Computed values

crystal, symmetry, method, result
In3GaN2Sb2, Cm, HSE, cell volume V 354.1 Å³; number of formula units Z 2
Sr4As2Te, I-42d, r²SCAN+rVV10, conventional cell volume (28 atoms) 878.9 Å³
Al2LiPd, Fm-3m, revPBE, cell volume V 233.0 Å³; number of formula units Z 4
Al5MoNbTi, P4/mmm, HSE, cell volume V 125.5 Å³; number of atoms in the cell 8
Al4CdO8Zn, R3m, LDA, "unit cell volume (hexagonal axes, 42 atoms) 413.9 Å³"
FeO6Sb2, P42/mnm, PET-OMat-S (machine-learned potential), unit-cell volume (Z = 2) 214.5 Å³; volume per atom 11.92 Å³
Al2O3, R3m, revTPSS, "conventional cell volume (hexagonal axes, 15 atoms) 137.5 Å³; volume per atom 9.164 Å³"
CuO6Sr2W, C2/m, r²SCAN, unit cell volume 250.4 Å³; number of atoms in the cell 20
AgPtW6, Pm-3, GGA-PBEsol, unit cell volume (Z = 1) 124.8 Å³
MgSb2Se4, Cmc21, r²SCAN+rVV10, cell volume V 753.8 Å³; number of formula units Z 4
CsCl-type HgMn, Pm-3m, PET-OMat-S (machine-learned potential), cell volume V (2 atoms) 36.97 Å³; volume per atom 18.49 Å³
GaAlN2, P3m1, LAK, unit cell volume (4 atoms) 44.58 Å³
AlMgPdPt, F-43m, GGA-PBEsol, cell volume 234.6 Å³; number of formula units Z 4; volume per atom 14.66 Å³
LuNO2Ti, I212121, rVV10, volume of the conventional unit cell (Z = 4) 233.2 Å³
La3Ti2O4N3, Immm, r²SCAN, cell volume V 319.4 Å³; number of atoms in the cell 24; volume per atom 13.31 Å³
Nb3Sn3Zr2, I4/m, r²SCAN, cell volume 656.3 Å³; number of atoms in the cell 32
CrHf7O16Sr, P1, PBE0, volume of the conventional unit cell (25 atoms) 312.0 Å³
MgS4Y2, P-6m2, GGA-PBE, unit cell volume 198.2 Å³; number of formula units Z 1
In5N2P2Sb, R3m, r²SCAN, "unit cell volume (hexagonal axes, Z = 3) 688.9 Å³"
Ag6AuBi, P4/mmm, r²SCAN, cell volume 151.0 Å³; number of formula units Z 1
TiSnSe4O12, P-1, SevenNet-0 (machine-learned potential), volume of the unit cell (18 atoms) 281.1 Å³
Bi2C3Hf2Zr2, P-3m1, r²SCAN, cell volume (Z = 1) 165.4 Å³
Fe3Ni2O24P6W, R3, r²SCAN+U, unit-cell volume (hexagonal axes) 1305 Å³; number of atoms in the cell 108
Cu3Pd3Zn2, Pmmm, r²SCAN, conventional cell volume 105.8 Å³; number of atoms in the cell 8; volume per atom 13.22 Å³
LaP3O9, C2221, GGA-PBEsol, unit cell volume 723.6 Å³; number of formula units Z 4
N2TiZn, Pna21, r²SCAN+rVV10, cell volume V (Z = 4) 189.9 Å³
CaNiO3, R-3, r²SCAN, volume of the conventional unit cell (hexagonal axes) 334.8 Å³; number of formula units Z 6
GeS4Zn3, Pmm2, HSE, unit-cell volume 174.7 Å³; number of formula units Z 1
Li2PbSi, F-43m, rSCAN, cell volume V (16 atoms) 330.3 Å³
ThSi2, I41/amd, r²SCAN, volume of the conventional unit cell (Z = 4) 246.5 Å³
cinnabar HgTe, -, GGA-PBEsol, conventional cell volume 179.6 Å³; number of formula units Z 3
KO, Cmce, r²SCAN, unit-cell volume 301.7 Å³; number of atoms in the cell 16